Hf3Al2 [P4/mbm]
functional: r2SCAN meta-GGA
unit cell volume (Z = 2): 196.2 Å³
volume per atom: 19.62 Å³

ZrRhIn [P-62m]
functional: r2SCAN meta-GGA
volume of the unit cell (Z = 3): 169.4 Å³

GeC [P63/mmc]
functional: r2SCAN+rVV10
conventional cell volume: 64.52 Å³
number of atoms in the cell: 4

CaCu8Sb4 [I4/m]
functional: r2SCAN meta-GGA
cell volume (Z = 2): 467.5 Å³

CdSiAsCl [P3m1]
functional: rev-vdW-DF2
unit cell volume (8 atoms): 205.3 Å³

CaZnO2 [P-4m2]
functional: r2SCAN-L
cell volume V: 52.45 Å³
number of formula units Z: 1

Ti3CN [C2/m]
functional: r2SCAN meta-GGA
volume of the conventional unit cell: 233.6 Å³
number of formula units Z: 4
volume per atom: 11.68 Å³

TaCu2Al [Cmmm]
functional: r2SCAN+rVV10
conventional cell volume: 109.0 Å³
number of atoms in the cell: 8